DFT results

Task: estimate the r2SCAN+U result for monoclinic Na$_{5}$Mn$_{2}$AlF$_{12}$ (sodium manganese aluminum fluoride) (space group P2$_{1}$/c).
Answer: conventional cell volume 482.4 Å³ and number of atoms in the cell 40

Task: estimate the PBEsol result for orthorhombic Mn$_{3}$Fe$_{3}$PdNi intermetallic (space group Cmme).
Answer: conventional cell volume (Z = 4) 379.7 Å³ and volume per atom 11.87 Å³

Q: What does PET-OMat-S (machine-learned potential) give for trigonal BaSnV$_{2}$O$_{8}$ (barium tin vanadium oxide) (space group P-3m1)?
A: The conventional cell volume is 206.6 Å³, the number of atoms in the cell is 12 and the volume per atom is 17.22 Å³.

Task: estimate the r2SCAN+U result for La15Ni9O32 (space group P1).
Answer: conventional cell volume 757.1 Å³ and number of atoms in the cell 56

Task: estimate the PBE result for cubic GaP.
Answer: conventional cell volume 166.7 Å³, number of atoms in the cell 8 and volume per atom 20.84 Å³

Q: What does MACE-MPA-0+D3(BJ) (machine-learned potential) give for cubic NaLi$_{3}$Cl$_{3}$Br (space group Pm-3m)?
A: The conventional cell volume (8 atoms) is 148.3 Å³ and the volume per atom is 18.54 Å³.

Task: estimate the r2SCAN+rVV10 result for orthorhombic MnCl$_{2}$ (manganese chloride) (space group Cmc2$_{1}$).
Answer: conventional cell volume (Z = 4) 269.6 Å³

Task: estimate the PBEsol result for orthorhombic BaBi$_{2}$S$_{4}$ (barium bismuth sulfide) (space group Cmcm).
Answer: conventional cell volume 748.3 Å³, number of formula units Z 4 and volume per atom 26.73 Å³